[r2SCAN] triclinic Ba2P2TeO9 (P-1): isochoric specific heat at 298 K = 0.406 J/(g K)
[r2SCAN] monoclinic ZnC4O4·2H2O (C2/c): isochoric specific heat at 298 K = 0.951 J/(g K)
[r2SCAN+rVV10] triclinic AgSO4·H2O (P-1): isochoric specific heat at 298 K = 0.593 J/(g K)
[r2SCAN] triclinic ZnGa2Se3S (P1): isochoric specific heat at 298 K = 0.343 J/(g K)
[r2SCAN] trigonal lithium hexafluorozirconate: isochoric specific heat at 298 K = 0.847 J/(g K)
[r2SCAN+rVV10] orthorhombic Ba2MgP2 (Ibam): isochoric specific heat at 298 K = 0.324 J/(g K)
[r2SCAN+U] rhodonite (manganese metasilicate): isochoric specific heat at 298 K = 0.650 J/(g K)
[r2SCAN] orthorhombic Sr2InGaS5 (Cmc21): isochoric specific heat at 298 K = 0.399 J/(g K)
[r2SCAN] CaPtO3 (Cmcm): isochoric specific heat at 298 K = 0.332 J/(g K)
[r2SCAN+rVV10] orthorhombic Ba2ZnAs2 (Ibam): isochoric specific heat at 298 K = 0.248 J/(g K)
[r2SCAN] rhombohedral Sr3LaNb3O12 (R3): isochoric specific heat at 298 K = 0.432 J/(g K)
[r2SCAN] rhombohedral ScF3 (scandium trifluoride) (R-3c): isochoric specific heat at 298 K = 0.819 J/(g K)
[r2SCAN] monoclinic BaBi2F8 (C2/m): isochoric specific heat at 298 K = 0.355 J/(g K)
[r2SCAN+rVV10] monoclinic K2SiS3 (potassium metathiosilicate) (C2/m): isochoric specific heat at 298 K = 0.657 J/(g K)
[r2SCAN] hexagonal KLiBeF4 (P63): isochoric specific heat at 298 K = 1.02 J/(g K)
[r2SCAN+rVV10] orthorhombic Cd3TeS2 (Fdd2): isochoric specific heat at 298 K = 0.267 J/(g K)
[r2SCAN+U] Ba4CaMn2MoO12 (R3m): isochoric specific heat at 298 K = 0.403 J/(g K)
[r2SCAN] triclinic Li2CuW2O8 (P-1): isochoric specific heat at 298 K = 0.415 J/(g K)